{"formula": "cubic La4Sn3", "sg": "I-43d", "case": "temperature: 2160, phases: both", "xc": "r2SCAN+rVV10", "AIMD heat of fusion evaluated at 2160 K [kJ/mol]": 190.4, "DFT-MD volume difference at 2160 K (melt minus crystal, relative to the crystal) [%]": 1.7, "density in the molten state at 2160 K (DFT-MD) [g cm⁻³]": 5.83, "atom-averaged self-diffusivity in the molten state at 2160 K from first-principles molecular dynamics [10⁻⁵ cm²/s]": 3.0, "AIMD DOS at EF of the melt at 2160 K [per eV and atom]": 0.96, "AIMD crystal volume at 2160 K [A^3/atom]": 36.47}